With r2SCAN shifted to the HSE06 gap, we obtain for CsBa2Cr2H11 (I4/mmm) a direct absorption onset at α = 1 μm⁻¹ of 4.77 eV, a calculated excess of the optical onset over the energy gap of 0.20 eV, a direct absorption onset at α = 10 μm⁻¹ of 4.85 eV, an optical absorption coefficient for vertical transitions at a wavelength of 589 nm of 0.00 per μm and a photovoltaic efficiency limit of a 0.5 μm film from direct optical transitions of 0.0 %. Calculations on ordered Mg0.5Zn0.5O (Pmc2_1) with r2SCAN shifted to the HSE06 gap yield a direct absorption onset at α = 1 μm⁻¹ of 3.89 eV, a calculated excess of the optical onset over the energy gap of 0.03 eV, a direct absorption onset at α = 10 μm⁻¹ of 4.52 eV, an optical absorption coefficient for vertical transitions at a wavelength of 589 nm of 0.00 per μm and a photovoltaic efficiency limit of a 0.5 μm film from direct optical transitions of 0.1 %. With r2SCAN shifted to the HSE06 gap, we obtain for O6Pb2TiZr (Pm) a direct absorption onset at α = 1 μm⁻¹ of 4.10 eV, a calculated excess of the optical onset over the energy gap of 0.60 eV, a direct absorption onset at α = 10 μm⁻¹ of 4.53 eV, an optical absorption coefficient for vertical transitions at a wavelength of 589 nm of 0.00 per μm and a photovoltaic efficiency limit of a 0.5 μm film from direct optical transitions of 0.1 %. With r2SCAN+U shifted to the HSE06 gap, we obtain for CoMgO6Sr3 (C2/c) a direct absorption onset at α = 1 μm⁻¹ of 3.25 eV, a calculated excess of the optical onset over the energy gap of 0.18 eV, a direct absorption onset at α = 10 μm⁻¹ of 3.53 eV, an optical absorption coefficient for vertical transitions at a wavelength of 589 nm of 0.00 per μm and a photovoltaic efficiency limit of a 0.5 μm film from direct optical transitions of 2.4 %. With r2SCAN shifted to the HSE06 gap, we obtain for Bi4O13Si3Sr (P6_3) a direct absorption onset at α = 1 μm⁻¹ of 5.06 eV, a calculated excess of the optical onset over the energy gap of 0.18 eV, a direct absorption onset at α = 10 μm⁻¹ of 5.20 eV, an optical absorption coefficient for vertical transitions at a wavelength of 589 nm of 0.00 per μm and a photovoltaic efficiency limit of a 0.5 μm film from direct optical transitions of 0.0 %. With r2SCAN+rVV10 shifted to the HSE06 gap, we obtain for BaCl8In2Zr (P2/m) a direct absorption onset at α = 1 μm⁻¹ of 2.94 eV, a calculated excess of the optical onset over the energy gap of 0.29 eV, a direct absorption onset at α = 10 μm⁻¹ of 3.02 eV, an optical absorption coefficient for vertical transitions at a wavelength of 589 nm of 0.00 per μm and a photovoltaic efficiency limit of a 0.5 μm film from direct optical transitions of 5.1 %. Calculations on beta-HgI2 with r2SCAN+rVV10 shifted to the HSE06 gap yield a direct absorption onset at α = 1 μm⁻¹ of 3.03 eV, a calculated excess of the optical onset over the energy gap of 0.32 eV, a direct absorption onset at α = 10 μm⁻¹ of 3.38 eV, an optical absorption coefficient for vertical transitions at a wavelength of 589 nm of 0.00 per μm and a photovoltaic efficiency limit of a 0.5 μm film from direct optical transitions of 3.9 %. Calculations on MgZn2WN4 (I-42m) with r2SCAN shifted to the HSE06 gap yield a direct absorption onset at α = 1 μm⁻¹ of 3.68 eV, a calculated excess of the optical onset over the energy gap of 0.08 eV, a direct absorption onset at α = 10 μm⁻¹ of 4.42 eV, an optical absorption coefficient for vertical transitions at a wavelength of 589 nm of 0.00 per μm and a photovoltaic efficiency limit of a 0.5 μm film from direct optical transitions of 0.6 %. With r2SCAN+rVV10 shifted to the HSE06 gap, we obtain for BiCl6Cu2Rb (R-3) a direct absorption onset at α = 1 μm⁻¹ of 3.57 eV, a calculated excess of the optical onset over the energy gap of 0.06 eV, a direct absorption onset at α = 10 μm⁻¹ of 3.87 eV, an optical absorption coefficient for vertical transitions at a wavelength of 589 nm of 0.00 per μm and a photovoltaic efficiency limit of a 0.5 μm film from direct optical transitions of 1.0 %. Calculations on NiO6P2 (C2/c) with r2SCAN+U shifted to the HSE06 gap yield a direct absorption onset at α = 1 μm⁻¹ of 6.06 eV, a calculated excess of the optical onset over the energy gap of 0.09 eV, a direct absorption onset at α = 10 μm⁻¹ of 6.66 eV, an optical absorption coefficient for vertical transitions at a wavelength of 589 nm of 0.00 per μm and a photovoltaic efficiency limit of a 0.5 μm film from direct optical transitions of 0.0 %. With r2SCAN+rVV10 shifted to the HSE06 gap, we obtain for AgCl6DyPb (P-31c) (remark: 4f levels left out) a direct absorption onset at α = 1 μm⁻¹ of 4.52 eV, a calculated excess of the optical onset over the energy gap of 0.13 eV, a direct absorption onset at α = 10 μm⁻¹ of 4.62 eV, an optical absorption coefficient for vertical transitions at a wavelength of 589 nm of 0.00 per μm and a photovoltaic efficiency limit of a 0.5 μm film from direct optical transitions of 0.0 %. Calculations on Cl11CsZn5 (C2/m) with r2SCAN+rVV10 shifted to the HSE06 gap yield a direct absorption onset at α = 1 μm⁻¹ of 5.61 eV, a calculated excess of the optical onset over the energy gap of 0.31 eV, a direct absorption onset at α = 10 μm⁻¹ of 6.23 eV, an optical absorption coefficient for vertical transitions at a wavelength of 589 nm of 0.00 per μm and a photovoltaic efficiency limit of a 0.5 μm film from direct optical transitions of 0.0 %. Calculations on Ge2S5Sr2 (P2_1/c) with r2SCAN shifted to the HSE06 gap yield a direct absorption onset at α = 1 μm⁻¹ of 3.24 eV, a calculated excess of the optical onset over the energy gap of 0.11 eV, a direct absorption onset at α = 10 μm⁻¹ of 3.55 eV, an optical absorption coefficient for vertical transitions at a wavelength of 589 nm of 0.00 per μm and a photovoltaic efficiency limit of a 0.5 μm film from direct optical transitions of 2.6 %. Calculations on C12H17NO4S (P2_1) with r2SCAN+rVV10 shifted to the HSE06 gap yield a direct absorption onset at α = 1 μm⁻¹ of 5.28 eV, a calculated excess of the optical onset over the energy gap of 0.07 eV, a direct absorption onset at α = 10 μm⁻¹ of 5.91 eV, an optical absorption coefficient for vertical transitions at a wavelength of 589 nm of 0.00 per μm and a photovoltaic efficiency limit of a 0.5 μm film from direct optical transitions of 0.0 %. With r2SCAN shifted to the HSE06 gap, we obtain for Br2F6Rb3Ta (C2/m) a direct absorption onset at α = 1 μm⁻¹ of 4.76 eV, a calculated excess of the optical onset over the energy gap of 0.30 eV, a direct absorption onset at α = 10 μm⁻¹ of 7.39 eV, an optical absorption coefficient for vertical transitions at a wavelength of 589 nm of 0.00 per μm and a photovoltaic efficiency limit of a 0.5 μm film from direct optical transitions of 0.0 %. With r2SCAN+rVV10 shifted to the HSE06 gap, we obtain for MnNa2Te2 (Ibam) a direct absorption onset at α = 1 μm⁻¹ of 3.04 eV, a calculated excess of the optical onset over the energy gap of 0.18 eV, a direct absorption onset at α = 10 μm⁻¹ of 3.16 eV, an optical absorption coefficient for vertical transitions at a wavelength of 589 nm of 0.00 per μm and a photovoltaic efficiency limit of a 0.5 μm film from direct optical transitions of 3.9 %. Calculations on C13H13O5PW (P-1) with r2SCAN+rVV10 shifted to the HSE06 gap yield a direct absorption onset at α = 1 μm⁻¹ of 3.75 eV, a calculated excess of the optical onset over the energy gap of 0.01 eV, a direct absorption onset at α = 10 μm⁻¹ of 3.81 eV, an optical absorption coefficient for vertical transitions at a wavelength of 589 nm of 0.00 per μm and a photovoltaic efficiency limit of a 0.5 μm film from direct optical transitions of 0.4 %. Calculations on BrCl2CuLi2 (Cmc2_1) with r2SCAN shifted to the HSE06 gap yield a direct absorption onset at α = 1 μm⁻¹ of 4.29 eV, a calculated excess of the optical onset over the energy gap of 0.08 eV, a direct absorption onset at α = 10 μm⁻¹ of 5.52 eV, an optical absorption coefficient for vertical transitions at a wavelength of 589 nm of 0.00 per μm and a photovoltaic efficiency limit of a 0.5 μm film from direct optical transitions of 0.0 %. Calculations on K3MoF8 (C2/c) with r2SCAN+U shifted to the HSE06 gap yield a direct absorption onset at α = 1 μm⁻¹ of 6.09 eV, a calculated excess of the optical onset over the energy gap of 2.35 eV, a direct absorption onset at α = 10 μm⁻¹ of 6.92 eV, an optical absorption coefficient for vertical transitions at a wavelength of 589 nm of 0.00 per μm and a photovoltaic efficiency limit of a 0.5 μm film from direct optical transitions of 0.0 %. Calculations on C10H9CuN3O6PV (P-1) with r2SCAN+rVV10 shifted to the HSE06 gap yield a direct absorption onset at α = 1 μm⁻¹ of 3.72 eV, a calculated excess of the optical onset over the energy gap of 0.97 eV, a direct absorption onset at α = 10 μm⁻¹ of 4.50 eV, an optical absorption coefficient for vertical transitions at a wavelength of 589 nm of 0.00 per μm and a photovoltaic efficiency limit of a 0.5 μm film from direct optical transitions of 2.0 %. With r2SCAN+rVV10 shifted to the HSE06 gap, we obtain for C12H18BaN8O10 (C2) a direct absorption onset at α = 1 μm⁻¹ of 4.23 eV, a calculated excess of the optical onset over the energy gap of 0.04 eV, a direct absorption onset at α = 10 μm⁻¹ of 5.72 eV, an optical absorption coefficient for vertical transitions at a wavelength of 589 nm of 0.00 per μm and a photovoltaic efficiency limit of a 0.5 μm film from direct optical transitions of 0.0 %. With r2SCAN+rVV10 shifted to the HSE06 gap, we obtain for C2H12F6N6Zr (P-1) a direct absorption onset at α = 1 μm⁻¹ of 6.61 eV, a calculated excess of the optical onset over the energy gap of 0.04 eV, a direct absorption onset at α = 10 μm⁻¹ of 7.39 eV, an optical absorption coefficient for vertical transitions at a wavelength of 589 nm of 0.00 per μm and a photovoltaic efficiency limit of a 0.5 μm film from direct optical transitions of 0.0 %. Calculations on C10H8N2O4S (P-1) with r2SCAN+rVV10 shifted to the HSE06 gap yield a direct absorption onset at α = 1 μm⁻¹ of 2.99 eV, a calculated excess of the optical onset over the energy gap of 0.13 eV, a direct absorption onset at α = 10 μm⁻¹ of 3.23 eV, an optical absorption coefficient for vertical transitions at a wavelength of 589 nm of 0.00 per μm and a photovoltaic efficiency limit of a 0.5 μm film from direct optical transitions of 4.5 %. Calculations on BaF8Sn2Zn (P-1) with r2SCAN+rVV10 shifted to the HSE06 gap yield a direct absorption onset at α = 1 μm⁻¹ of 4.78 eV, a calculated excess of the optical onset over the energy gap of 0.16 eV, a direct absorption onset at α = 10 μm⁻¹ of 4.90 eV, an optical absorption coefficient for vertical transitions at a wavelength of 589 nm of 0.00 per μm and a photovoltaic efficiency limit of a 0.5 μm film from direct optical transitions of 0.0 %.